DFT results

crystal & space group & system & theory & remark & result \\
\hline
BiTe$_{2}$ & C2/m, no. 12 & - & GGA-PBEsol & - & density of states within about 0.2 eV of the Fermi level 0.440 states/eV per atom \\
CsCoS$_{2}$ & Immm, no. 71 & uniaxial strain ∥ [001]: -3.6% & GGA-PBEsol & - & lowest optical phonon at the zone centre (negative if imaginary) 28.75 cm⁻¹ \\
CaMg$_{9}$Rh$_{2}$ & I4$_{1}$/amd, no. 141 & - & r²SCAN & - & mean Bader charge (Ca) 1.37 e; mean Bader charge (Mg) 0.99 e; mean Bader charge (Rh) -5.14 e \\
PbCrIO6 & P312 & - & r²SCAN & - & energy above hull 62 meV/atom; cohesive energy 3.93 eV/atom; density 6.40 g/cm³; formation energy with spin-orbit coupling -1.141 eV/atom \\
Ba$_{2}$PdZn$_{4}$Ge$_{3}$ & P$\bar{4}$m2, no. 115 & - & r²SCAN & - & field gradient Vzz (Ba) -2.75 ×10²¹ V/m²; field gradient's asymmetry (Ba) 0.73; quadrupole coupling size (Ba) 15.7 MHz; highest NQR line (Ba) 8.50 MHz; field gradient Vzz (Pd) 10.3 ×10²¹ V/m²; field gradient's asymmetry (Pd) 0.00 \\
Cs$_{2}$Ir$_{5}$O$_{10}$ & C2/m, no. 12 & - & r²SCAN & - & bulk modulus 136 GPa \\
alpha-aluminum oxide & - & O vacancy paired with a Ge atom occupying an Al lattice site & HSE & Ge_Al–v_O can rearrange into a lower defect & binding energy (positive if they attract) (Ge_Al(+1) + v_O(+2) → Ge_Al–v_O(+3)) -0.91 eV; binding energy (positive if they attract) (Ge_Al(+1) + v_O(0) → Ge_Al–v_O(+1)) 1.95 eV; binding energy (positive if they attract) (Ge_Al(0) + v_O(0) → Ge_Al–v_O(0)) 2.19 eV; binding energy (positive if they attract) (Ge_Al(-1) + v_O(0) → Ge_Al–v_O(-1)) 1.46 eV; binding energy (positive if they attract) (Ge_Al(-2) + v_O(0) → Ge_Al–v_O(-2)) 2.60 eV \\
Hf2TiNi4Sb4 & I-42m & - & r²SCAN & - & shear modulus 71.2 GPa; Young's modulus 179 GPa; Poisson ratio 0.26; density 8.81 g/cm³; hydrostatic bulk modulus 123 GPa; universal anisotropy index 0.01 \\